DFT results

strontium neptunium plutonium oxide Sr2NpPuO6 (P21/c) / r²SCAN+U / E_above_hull 21 meV/atom / crystal density 7.89 g cm⁻³
VMo2 (Cmcm), neutral Mo-on-V antisite, 36-atom cell / HSE06 / density of states within about 0.4 eV of the Fermi energy 0.459 states/eV per atom
K2BaMoWO8 (R3m) / CHGNet 0.3.0 (machine-learned potential) / cell volume per atom 18.5 Å³/atom
CaAuP (P63/mmc), (10-12) surface / RPBE / DFT-RPBE adsorption energy E_ads of H -0.12 eV